With HISS, we obtain for ordered ZnGa0.5Al0.5 (C2/m) a lowest Γ-point phonon frequency excluding acoustic modes (imaginary reported as negative) of 69.93 1/cm. Calculations on CdTiSeO6 (P312) with DFT (r2SCAN) yield a lowest Γ-point phonon frequency excluding acoustic modes (imaginary reported as negative) of 74.83 1/cm. With hybrid DFT (HSE06), we obtain for Sc4Co3 (R-3m) a lowest Γ-point phonon frequency excluding acoustic modes (imaginary reported as negative) of 135.5 1/cm. With PET-OMat-S+D3(BJ) (machine-learned potential), we obtain for LiAgSe (Cmme) a lowest Γ-point phonon frequency excluding acoustic modes (imaginary reported as negative) of 27.92 1/cm. With Stillinger-Weber (force field), we obtain for Zn2HgSe2Te (Cm) (+1.5% shear strain between [100] and [010]) a lowest Γ-point phonon frequency excluding acoustic modes (imaginary reported as negative) of 45.42 1/cm. Calculations on NbAl (Fd-3m) (on the lattice of WAl) with DFT (PBEsol) yield a lowest Γ-point phonon frequency excluding acoustic modes (imaginary reported as negative) of 222.5 1/cm. With DFT (PBEsol), we obtain for Sc2S2Te (Immm) a lowest Γ-point phonon frequency excluding acoustic modes (imaginary reported as negative) of 48.79 1/cm. With DFT (PBEsol), we obtain for Ta2W3C2N3 (P3m1) a lowest Γ-point phonon frequency excluding acoustic modes (imaginary reported as negative) of 82.88 1/cm, an e-ph resistivity at 300 K (I ∥ ab) of 29.15 μΩ·cm, a phonon contribution to the c-axis resistivity at 300 K of 40.73 μΩ·cm, an electron-phonon coupling constant λ of 0.360 and an electron mean free path at 300 K of 9.205 nm. With DFT (PBEsol), we obtain for Nb10CoRh (C2/m) (+1.5% biaxial strain in the (100) plane) a lowest Γ-point phonon frequency excluding acoustic modes (imaginary reported as negative) of -56.65 1/cm. Calculations on wurtzite BeO (P63mc) (-2.25% uniaxial strain along [0001]) with DFT (r2SCAN) yield a lowest Γ-point phonon frequency excluding acoustic modes (imaginary reported as negative) of 345.6 1/cm, a direction-averaged lattice contribution to the thermal conductivity at 300 K of 374.9 W m-1 K-1, a phonon thermal conductivity κ_ph in the plane normal to c at 300 K of 368.7 W m-1 K-1, a c-axis phonon thermal conductivity κ_ph at T = 300 K of 387.3 W m-1 K-1 and an average lattice thermal conductivity of the isotopically pure crystal at 300 K of 383.3 W m-1 K-1. Measurements on unstrained BeO (P63mc) find a thermal conductivity of 2.1 W/(cm K), or 210 W/(m K) (density 2.8 g/cm3) and a thermal conductivity of 210 W/(m K) (300 K). Measurements on unstrained BeO (bromellite, P63mc) find a thermal conductivity of 370 W/(m K) (in the basal plane). With MACE-MPA-0+D3(BJ) (machine-learned potential), we obtain for Ga2Al3As3Sb2 (Imm2) (+3% biaxial strain in the (001) plane) a lowest Γ-point phonon frequency excluding acoustic modes (imaginary reported as negative) of 54.06 1/cm. With SOGGA11, we obtain for Na3IF2 (P-3m1) a lowest Γ-point phonon frequency excluding acoustic modes (imaginary reported as negative) of 61.91 1/cm, an average high-frequency dielectric constant of 2.454 and an orientationally averaged refractive index in the long-wavelength limit of 1.566. Calculations on MgNb2B6 (P6/mmm) with PET-OMat-S (machine-learned potential) yield a lowest Γ-point phonon frequency excluding acoustic modes (imaginary reported as negative) of 230.4 1/cm. With EAM (force field), we obtain for MoPd3 (R-3m) (+6.75% shear strain between [1-100] and [11-20]) a lowest Γ-point phonon frequency excluding acoustic modes (imaginary reported as negative) of 50.78 1/cm. Calculations on HgZn3S3Te (R3m) (+1.6% uniaxial strain along [1-100], other dimensions held) with PET-MAD-S 1.6+D3(BJ) (machine-learned potential) yield a lowest Γ-point phonon frequency excluding acoustic modes (imaginary reported as negative) of 19.06 1/cm. Calculations on alpha-VIr (Cmmm) with hybrid DFT (HSE06) yield a lowest Γ-point phonon frequency excluding acoustic modes (imaginary reported as negative) of 130.4 1/cm.